{"formula": "LuPd(110) [Pm3̄m]/VS₄(111̄) [C2/c] junction", "xc": "r²SCAN+rVV10", "remark": "this method failed a lab check: work of separation", "work of separation [J/m2]": 2.96}